DFT results

Crystal	Space group	Method	Root-mean-square Fermi velocity [10⁵ m/s]	Plasma frequency along a [eV]	Plasma frequency along b [eV]	Plasma frequency along c [eV]
PdAuAl2	Fm-3m	r²SCAN	12.95	7.75	7.75	7.75
hexagonal HfS	P63/mmc, #194	r²SCAN	2.70	1.06	1.06	0.82